DFT results

Calculations on Ni3Ga2S2 [R-3m] with r2SCAN yield a resistivity times mean free path along worst axis of 18.6 ×10⁻¹⁶ Ω m² and a spin polarisation of current of 1 %. With r2SCAN, we obtain for Ni$_4$Ca$_2$SbAs$_3$ [P$\bar{4}$m2] a field gradient Vzz (Ca) of 0.74 ×10²¹ V/m², a field gradient's asymmetry (Ca) of 0.38, a quadrupole coupling size (Ca) of 0.725 MHz, a highest NQR line (Ca) of 0.153 MHz, a field gradient Vzz (Sb) of -21.6 ×10²¹ V/m² and a field gradient's asymmetry (Sb) of 0.00. With r2SCAN+rVV10, we obtain for monoclinic SiAs a mean on site force constant (Si) of 218 N/m and a mean on site force constant (As) of 166 N/m. With r2SCAN, we obtain for MoCr7 [R-3m] a field gradient Vzz (Mo) of -0.38 ×10²¹ V/m², a field gradient's asymmetry (Mo) of 0.00, a quadrupole coupling size (Mo) of 0.202 MHz and a highest NQR line (Mo) of 0.061 MHz. With PBEsol, we obtain for ordered Sc$_{0.875}$Al$_{0.125}$N [P4/mmm] a bulk modulus of 214 GPa. With r2SCAN, we obtain for the (100) surface of CaSnO3 [Pnma] (ending in 2 O over Ca) an outer atoms move out from slab middle (O) of -0.19 Å. With r2SCAN+U, we obtain for Al$_2$MnCaO$_6$ [P2$_1$2$_1$2$_1$] (remark: the magnetic order is undecided) a largest atomic moment of 2.63 μB, a magnetisation of 0.00 T and a lead of parallel spins over the best other order of 0.0 meV per magnetic atom. With r2SCAN+rVV10, we obtain for Al2Te2S [P41] a calculated least direct gap of 2.71 eV. Calculations on In$_2$Zn$_2$Au$_4$Ca$_3$ [P$\bar{3}$m1] with r2SCAN yield a mean Bader basin volume (Ca) of 13.9 Å³, a mean Bader basin volume (Au) of 31.3 Å³, a mean Bader basin volume (Zn) of 18.9 Å³ and a mean Bader basin volume (In) of 23.9 Å³. Calculations on Sr2RhPd3Sb4 [P-4m2] with r2SCAN yield a mean Bader charge (Sr) of 1.44 e, a mean Bader charge (Rh) of -0.66 e, a mean Bader charge (Pd) of -0.69 e and a mean Bader charge (Sb) of -0.04 e. Calculations on C$_{14}$H$_{18}$F$_6$N$_2$O$_2$ [P$\bar{1}$] with r2SCAN+rVV10 yield a mean Bader basin volume (C) of 6.7 Å³, a mean Bader basin volume (H) of 6.4 Å³, a mean Bader basin volume (O) of 17.2 Å³, a mean Bader basin volume (N) of 10.8 Å³ and a mean Bader basin volume (F) of 14.6 Å³. Calculations on Cu$_2$MgY [Amm2] with r2SCAN yield an electrons per atom (filled shells, Y 4d) of 2.4, a band centre from the Fermi level (filled shells, Y 4d) of -2.06 eV, an electrons per atom (filled shells, Cu 3d) of 9.8 and a band centre from the Fermi level (filled shells, Cu 3d) of -3.28 eV. With PBEsol, we obtain for FeHf$_5$ [C2/m] a mean distance from the Hf site to its first shell of neighbours of 3.077 Å. With r2SCAN, we obtain for TiZr$_4$SiSb$_2$ [I4/mcm] a bulk modulus of 127 GPa. With r2SCAN, we obtain for AlSI [Pca2$_1$] a magnetic moment of 0.00 μB/atom. With PET-OMat-S (machine-learned potential), we obtain for ZnMn$_4$Hf [F$\bar{4}$3m] a volume of 13.1 Å³/atom. With r2SCAN, we obtain for ordered Hf$_{0.5}$Ti$_{0.5}$Ga [P4/mmm] a field gradient Vzz (Hf) of 7.16 ×10²¹ V/m², a field gradient's asymmetry (Hf) of 0.06, a quadrupole coupling size (Hf) of 584 MHz, a highest NQR line (Hf) of 125 MHz, a field gradient Vzz (Ti) of 3.14 ×10²¹ V/m² and a field gradient's asymmetry (Ti) of 0.08. With r2SCAN+rVV10, we obtain for SnH$_5$C$_2$PO$_3$ [Cc] a gap slope with pressure of -75.1 meV/GPa, a calculated gap slope with log volume of 1.16 eV, a calculated least direct gap slope with log volume of 1.60 eV and a hydrostatic bulk modulus of 15.4 GPa. Calculations on GaYBa$_2$Te$_5$ [Cmc2$_1$] with r2SCAN+rVV10 yield a bulk modulus of 33 GPa. Calculations on Ga$_4$In$_3$P$_4$As$_3$ [R3m] (-4.5% biaxial strain in the (0001) plane) with HSE06 yield a calculated smallest direct gap of 0.928 eV, an energy relative to the unstrained cell of 44.12 meV/atom and a mean in-plane stress, positive in tension of -7.476 GPa. With HSE06, we obtain for Ga$_2$CuLiS$_4$ [I$\bar{4}$] a calculated least direct gap of 2.95 eV and a calculated band gap with spin-orbit coupling of 2.94 eV. Calculations on bismuth magnesium titanate [P1] with r2SCAN (remark: signs depend on the cell's orientation) yield an electrons' part of the Pockels coefficient (r11) of -1.19 pm/V, an electrons' part of the Pockels coefficient (r22) of -1.11 pm/V, an electrons' part of the Pockels coefficient (r12) of -0.11 pm/V, an electrons' part of the Pockels coefficient (r62) of -0.53 pm/V, an electrons' part of the Pockels coefficient (r51) of 0.60 pm/V and an electrons' part of the Pockels coefficient (r33) of 0.44 pm/V. With HSE06, we obtain for PdIBr$_4$ [P$\bar{1}$] a calculated least direct gap of 1.22 eV. Calculations on Ca$_5$Sb$_3$O [I4/mcm] with r2SCAN+rVV10 yield a permittivity at 633 nm (ε1) of 8.2 and a permittivity at 633 nm (ε2) of 5.0. With r2SCAN, we obtain for ZnMn$_2$N [Cmcm] (remark: metallic, and in good metals electrons carry most of the heat) a bulk over shear modulus of 1.17, a longitudinal sound speed of 5.71 km/s, a transverse sound speed of 3.61 km/s, a mean sound speed of 3.97 km/s, a Debye temperature of 519 K and a minimum lattice thermal conductivity of 1.4 W/(m K). Calculations on ZrSe2 [P21/m] with r2SCAN yield an electron mass (at 4° from c) of 0.18 m_e, an electron mass (along b) of 1.4 m_e and an electron mass (at 4° from the normal to the bc plane) of 1.7 m_e. With PBEsol, we obtain for Ir$_4$Sb$_3$AsTe$_4$ [Cm] a mean distance from As to its 4 nearest neighbours of 2.588 Å and a mean distance from Sb to its 4 nearest neighbours of 2.672 Å. With HSE06, we obtain for N on Se's site in SiSeS [P21/c] (remark: further charges may be stable) a transition level above valence band (0/-1) of 0.80 eV and a transition level below conduction band (0/-1) of 2.89 eV. With r2SCAN+rVV10, we obtain for the (0001) surface of HgOS [R-3m] (remark: the crystal distorts in a learned potential) a surface semilocal ionisation energy of 7.31 eV and a surface semilocal electron affinity of 5.41 eV. Calculations on ZnTi$_5$Sb$_3$ [P6$_3$/mcm] with r2SCAN+rVV10 yield a volume of 17.5 Å³/atom. With RPA@r2SCAN, we obtain for SbB$_3$As$_4$ [P$\bar{4}$m2] (remark: doubtful: it includes the strain energy of another functional's geometry) a formation energy of 0.10 eV/atom. Calculations on Ga$_2$Ag$_2$Te$_3$S [C2] with strained cells' levels (r2SCAN, without spin-orbit coupling) yield a holes' deformation potential of 1.9 eV.